DFT results

BaSrBe₄N₄ (No. 97) | DFT (r2SCAN) | cell volume (20 atoms) 254.6 Å³
Ca₂HfO₄ (No. 139) | SevenNet-l3i5 (machine-learned potential) | cell volume V 202.1 Å³ | number of atoms in the cell 14